Computed values

r2SCAN+rVV10 run on hexagonal InGaO3 in No. 194, under uniaxial strain of +3% in the [0001] direction finished: hole eff. mass (directional harmonic avg.) = 1.758 m₀
PBEsol run on Ca2ZnN2 in No. 139, under biaxial strain of -0.8% in the (001) plane finished: hole eff. mass (directional harmonic avg.) = 0.763 m₀, E_strained − E_unstrained = 1.272 meV per atom, mean biaxial stress (tension positive) = -1.502 GPa
PBEsol run on SnSi2C3 in No. 156 finished: hole eff. mass (directional harmonic avg.) = 0.490 m₀
RPBE run on ZnTe in No. 216, under biaxial strain of -0.5% in the (110) plane finished: hole eff. mass (directional harmonic avg.) = 0.212 m₀ [lab value: unstrained ZnTe (F-43m): hole mass 0.6 m_e (300 K)]